NiAl(110) contact to single-layer ZrSe$_{3}$ / r2SCAN+rVV10 (remark: the sheet didn't stay whole) / unrelaxed interfacial cleavage energy: 1.18 J m⁻² / interface distance d: 2.40 angstrom / WF of the contact: 4.87 eV / vacuum-level shift ΔE$_{vac}$ upon sheet adsorption: 0.172 eV
Mg$_{8}$Ga$_{3}$ (space group P$\bar{1}$) / r2SCAN meta-GGA / ħω_p: 4.62 eV / rms electron group velocity at E$_{F}$: 7.57 ×10⁵ m/s / bulk resistivity × electron mean free path: 18.4 ×10⁻¹⁶ Ω m² / minimum plasma frequency: 4.49 eV / maximum plasma frequency: 4.78 eV / resistivity scaling figure of merit ρλ for the best axis: 17.3 ×10⁻¹⁶ Ω m²
C14H18N2O5 (space group P-1) / HSE06 hybrid DFT / computed bandgap energy: 3.9 eV
Na2PuHfS4 (space group P2/m) / r2SCAN meta-GGA / N(E$_{F}$) including spin-orbit coupling: 0.68 per eV per atom
TiN(001)/N-terminated Ta$_{2}$N(0001) / r2SCAN+rVV10 / separation work: 2.03 J m⁻² / work of adhesion W$_{ad}$ (at most 2γ_metal): 2.03 J m⁻² / interface spacing: 1.96 angstrom
hexagonal Sb2Te (space group P-3m1), dilute Si solute / r2SCAN+rVV10 (remark: it replaces Sb) / dissolution energy at saturation: 0.54 eV / solute-induced volume change: -12.6 Å³ per solute atom
LiHf$_{3}$N$_{4}$ (space group Pm$\bar{3}$m) / r2SCAN, from the Fermi surface / average plasma frequency: 5.34 eV
K3S6Sr2U (space group C2/m, #12) / r2SCAN+rVV10 / C$_{44}$: 23.1 GPa / C$_{55}$: 24.2 GPa / C$_{66}$: 26.7 GPa / C$_{15}$: -6.3 GPa / C$_{25}$: 7.6 GPa / C$_{35}$: 0.4 GPa
scheelite-type KRuO$_{4}$ / HSE06 hybrid DFT / computed bandgap energy: 1.6 eV
YMg$_{2}$In (space group F$\bar{4}$3m) / r2SCAN meta-GGA / density of electronic states at ε$_{F}$: 0.27 per eV per atom
alpha-Bi$_{2}$O$_{2}$(SeO$_{3}$) / r2SCAN+rVV10 / n(Bi 6s) per atom summed over filled states: 1.8 / band center ε_6s − E$_{VBM}$ of occupied Bi states: -7.87 eV / n(Bi 6p) per atom summed over filled states: 1.3 / band center ε_6p − E$_{VBM}$ of occupied Bi states: -3.51 eV / n(Se 4p) per atom summed over filled states: 2.1 / band center ε_4p − E$_{VBM}$ of occupied Se states: -4.92 eV
AlGaSb$_{2}$(001) with a HfRh overlayer / r2SCAN meta-GGA / energy per unit interface area: 0.19 J m⁻²
Mg5Pd (space group Cmmm) / r2SCAN meta-GGA / unscreened Drude plasma energy: 6.69 eV / lowest bare plasma energy over all polarisations: 6.09 eV / lowest plasmon excitation energy: 11.54 eV / −Re(ε)/Im(ε) at a wavelength of 633 nm: 0.80 / percentage of solar radiation absorbed by an opaque slab: 25 % / VLT (10 nm film): 18 %
Sc3PdCu8 (space group R-3m) / r2SCAN meta-GGA / density: 7.17 g/cm3 / decomposition energy (negative if stable): 57 meV/atom / cohesive energy E$_{c}$: 4.21 eV per atom / density of states at the Fermi energy: 0.66 per eV per atom
Ba$_{2}$Pd$_{4}$In$_{3}$Ga (space group P$\bar{4}$m2) / r2SCAN meta-GGA / reflectance (λ = 450 nm): 43 % / reflectance (λ = 550 nm): 67 % / reflectance (λ = 633 nm): 69 % / reflectance (λ = 650 nm): 68 %
Y$_{2}$Sc$_{4}$Ni$_{3}$C$_{3}$ (space group C2/c) / r2SCAN meta-GGA / density of electronic states at ε$_{F}$: 0.17 per eV per atom
CaCrP2O7 (space group P-1), at 600 K / r2SCAN+U / cubic force at classical thermal amplitudes (% of harmonic): 18 / four-phonon scattering as a percentage of all scattering of heat-carrying phonons: 22 / coherences' conductivity κ$_{C}$ as a percentage of total lattice thermal conductivity: 34
D019 Fe3Ga (space group P63/mmc), +1.6% biaxial strain in the (10-10) plane / r2SCAN meta-GGA / net magnetic moment μ: 1.9 μ_B/atom
Y$_{3}$Au$_{3}$Sb$_{4}$ (space group I$\bar{4}$3d), vacant Y site / r2SCAN with HSE06 band edges (remark: further charges may be stable) / E(0/-1) - E$_{VBM}$: 0.14 eV / E$_{CBM}$ - E(0/-1): 0.83 eV / E(-1/-3) - E$_{VBM}$: 0.53 eV / E$_{CBM}$ - E(-1/-3): 0.44 eV
Mn2Al3Si3O11(OH)3 (space group P21/m) / revTPSS / spin magnetic moment μ$_{S}$ on the manganese atom: 4.18 μB
3C-SiC(001) with a Ti overlayer / r2SCAN meta-GGA / energy per unit interface area: 0.36 J m⁻²
InGaZnO$_{4}$ (space group P2/m), pair made of the H interstitial and a W atom occupying an In lattice site, atomically ordered alloy / PBE0 (remark: W_In–H_i(+4) may not be converged; W_In(+3) may not be converged) / binding energy E$_{b}$ (positive if bound) for (W$_\text{In}$-H$_\text{i}$)$^{+4}$ from W$_\text{In}^{+3}$ + H$_\text{i}^{+1}$: -0.66 eV
FrAgCu$_{2}$Se$_{2}$ (space group C2/m) / r2SCAN meta-GGA / min. optical phonon freq. at Γ (imag. as negative): 43.90 cm-1 / mean electronic dielectric constant ε$_{∞}$: 4.773 / mean long-wavelength refractive index: 2.185
Y$_{2}$Pd$_{3}$PtSi$_{4}$ (space group P$\bar{4}$m2) / r2SCAN meta-GGA / N(E$_{F}$) including spin-orbit coupling: 0.42 per eV per atom
MnCuAu2 (space group P4/mmm) / r2SCAN meta-GGA / n(Mn 3d) per atom summed over filled states: 5.5 / E$_{F}$-referenced center of mass of the occupied Mn 3d partial DOS: -3.45 eV / n(Cu 3d) per atom summed over filled states: 9.8 / E$_{F}$-referenced center of mass of the occupied Cu 3d partial DOS: -2.57 eV / n(Au 5d) per atom summed over filled states: 9.7 / E$_{F}$-referenced center of mass of the occupied Au 5d partial DOS: -5.01 eV
BaIr$_{2}$In$_{9}$ (space group P6/mmm), Zn atom occupying an In lattice site (10-fold site), 1 of 18 replaced / r2SCAN meta-GGA / substitutional energy: 0.3 eV
orthorhombic TmGaO$_{3}$, temperature: 300, grain: 20 / r2SCAN meta-GGA / largest principal value of the r2SCAN BTE lattice thermal conductivity tensor at 300 K: 6.76 W/m-K / average lattice thermal conductivity κ$_{L}$ at 300 K without isotope scattering (Boltzmann transport equation, r2SCAN): 6.54 W/m-K / relative weight of four-phonon processes in the scattering of heat-conducting phonons at 300 K (r2SCAN Boltzmann transport): 8.7 % / Λ at κ$_{cum}$/κ$_{L}$ = 0.5 (r2SCAN phonon BTE, 300 K): 47.8 nm / a-axis lattice thermal conductivity at 300 K (r2SCAN, phonon BTE): 6.54 W/m-K / r2SCAN lattice thermal conductivity κ$_{L}$ in the b direction at 300 K from the phonon Boltzmann equation: 6.23 W/m-K
Sc$_{2}$ZnAl$_{5}$ (space group Pbam) / r2SCAN meta-GGA / volume per atom: 17 A^3/atom
TmBiO$_{3}$ (space group C2/c) / HSE06 hybrid DFT / volume per atom: 16 A^3/atom
Ag$_{2}$Ga$_{2}$Se$_{3}$S (space group C2), H interstitial, in the growth regime where the defect forms most readily / r2SCAN with HSE06 band edges / defect formation energy with E$_{F}$ halfway between the VBM and CBM: 1.35 eV
low-temperature V$_{3}$O$_{5}$ / r2SCAN+U shifted to the HSE06 gap / computed absorption onset relative to the band gap: 0.19 eV / photon energy at which the direct absorption coefficient reaches 10 μm⁻¹: 2.00 eV / α$_{dir}$(589 nm): 17 per μm / η$_{max}$ of an ideal 0.5 μm thick solar cell (direct transitions only): 22.8 %
TiV$_{4}$Fe (space group C2/m) / r2SCAN meta-GGA / largest spin magnetic moment in an atom-centered sphere: 1.86 μB